Ca2Ru2GeSi (space group P4mm); DFT-r2SCAN; permittivity at 633 nm (ε1): 4.5; permittivity at 633 nm (ε2): 13
ScPd5In4 (space group P4/mmm); DFT-r2SCAN; mean Bader charge (Sc): 1.64 e; mean Bader charge (Pd): -0.79 e; mean Bader charge (In): 0.57 e
TiPt2Zn2Ga (space group Pmc21); DFT-r2SCAN; mean Bader charge (Ti): 1.53 e; mean Bader charge (Pt): -1.41 e; mean Bader charge (Zn): 0.37 e; mean Bader charge (Ga): 0.53 e
Mn2CuZn6 (space group P6/mmm); DFT-r2SCAN; states at the Fermi level: 0.32 per eV per atom
Zr2Pd2P3 (space group C2/m); DFT-r2SCAN; resistivity times mean free path along worst axis: 39.6 ×10⁻¹⁶ Ω m²
glaserite-type K3ScV2O8; r²SCAN shifted to the HSE06 gap; onset of direct absorption at 1 per μm: 4.83 eV; computed onset above band gap: 0.12 eV; onset of direct absorption at 10 per μm: 5.18 eV; direct absorption at 589 nm: 0.00 per μm; efficiency of an ideal solar cell 0.5 μm thick by direct absorption: 0.0 %
C16H16N4O4 (space group P-1); r²SCAN+rVV10; elastic constant (C11): 79.4 GPa; elastic constant (C12): 41.7 GPa; elastic constant (C13): 35.5 GPa; elastic constant (C22): 42.7 GPa; elastic constant (C23): 32.0 GPa; elastic constant (C33): 46.6 GPa
CoB2S4O16 (space group P21/c); r²SCAN+U; energy above hull: 0.0 meV/atom; density: 2.85 g/cm³